Calculated properties

compound & symmetry & theory & computed DD-RSH-CAM direct–fundamental gap difference E_g,dir − E_g [eV] \\
\hline
BaPo & Fm-3m, #225 & DD-RSH-CAM with spin-orbit coupling & 0.56 \\
AgCuZnSiTe4 & I-4, #82 & DD-RSH-CAM with spin-orbit coupling & 0.00 \\